DFT results

Compound  Symmetry  Theory  Result
ErZn2  No. 74  r2SCAN  energy above hull 0.0 meV/atom; states at Fermi level 0.48 per eV per atom; unenhanced Sommerfeld coefficient 3.39 mJ/(mol K²); density 8.66 g/cm³
La2ZnSi  Fm-3m  r2SCAN  energy above hull 112 meV/atom; cohesive energy 3.99 eV/atom; states at Fermi level 0.56 per eV per atom; unenhanced Sommerfeld coefficient 5.28 mJ/(mol K²); density 5.97 g/cm³
La6RhAu2  No. 14  r2SCAN  energy above hull 40 meV/atom; cohesive energy 4.58 eV/atom; states at Fermi level 0.98 per eV per atom; unenhanced Sommerfeld coefficient 20.88 mJ/(mol K²); density 7.60 g/cm³; formation energy with spin-orbit coupling -0.607 eV/atom
Zn5Ga4Al2  No. 12  r2SCAN  energy above hull 57 meV/atom; cohesive energy 2.30 eV/atom; states at Fermi level 0.29 per eV per atom; unenhanced Sommerfeld coefficient 7.6 mJ/(mol K²); density 6.08 g/cm³